Simulation summary

* CuNi2Ag3Al2 [Pmm2]: PBEsol+DMFT Sommerfeld constant 11.416 mJ/(mol K²)
* SrTiSb [I4/mmm]: PBEsol+DMFT Sommerfeld constant 13.656 mJ/(mol K²)
* (110) cubic IrNiSi surface [F-43m, No. 216], 3.8 Å thick film: PBEsol+DMFT Sommerfeld constant 13.539 mJ/(mol K²)
* tetragonal AgVZr [P4/nmm, No. 129]: PBEsol+DMFT Sommerfeld constant 6.828 mJ/(mol K²)
* hexagonal PtRhTa [P6_3/mmc, No. 194], fixed TaRhCo cell: PBEsol+DMFT Sommerfeld constant 3.513 mJ/(mol K²)
* hexagonal LaNiSb [P6_3/mmc, No. 194], +1.2% (10-10) biaxial strain: PBEsol+DMFT Sommerfeld constant 3.840 mJ/(mol K²)
* hexagonal vanadium ditelluride (VTe2) [P-6m2, No. 187], fixed MoTe2 cell: PBEsol+DMFT Sommerfeld constant 20.925 mJ/(mol K²)
* cubic PbPd7 [Fm-3m, No. 225], pressure: 8 GPa: PBEsol+DMFT Sommerfeld constant 17.400 mJ/(mol K²)
* orthorhombic HfNiPb [Pnma, No. 62]: PBEsol+DMFT Sommerfeld constant 5.331 mJ/(mol K²)
* orthorhombic N2NbV [Imm2, No. 44], uniaxial ε_[001] = +2.4%, ε_⊥ = 0: PBEsol+DMFT Sommerfeld constant 0.808 mJ/(mol K²)
* tetragonal AlBaCuLuO5 [P4mm, No. 99]: PBEsol+DMFT Sommerfeld constant 6.741 mJ/(mol K²)
* orthorhombic MoPt3 [Pmmn, No. 59]: PBEsol+DMFT Sommerfeld constant 8.508 mJ/(mol K²)
* Cr2GaN [R3m]: PBEsol+DMFT Sommerfeld constant 23.192 mJ/(mol K²)
* Ti4Zr4Bi3Sb [Amm2]: PBEsol+DMFT Sommerfeld constant 46.38 mJ/(mol K²)
* HfTiSe2Te2 [P3m1], -1% biaxial strain in the (0001) plane: PBEsol+DMFT Sommerfeld constant 5.070 mJ/(mol K²)
* tetragonal Co3NbSi2 [P4/mmm, No. 123]: PBEsol+DMFT Sommerfeld constant 16.812 mJ/(mol K²)